compound & space group & theory & D(EF) with spin-orbit interaction [per eV per atom] \\
\hline
Zr2Au3Al & Fmmm & r2SCAN meta-GGA & 0.51 \\